{"formula": "Sr2CaTeO6", "sg": "P21/c", "xc": "r2SCAN", "ΔE(VB1–VB2) [eV]": 0.00}